DFT results

r2SCAN predicts that trigonal FeSc5Se6 [P-31m, #162] (remark: not the ground state) has a unit cell volume (Z = 1) of 242.6 Å³. HSE06+D3 predicts that CuCdAuSiTe4 [I-4] has a conventional cell volume of 450.2 Å³, a number of atoms in the cell of 16 and a volume per atom of 28.14 Å³.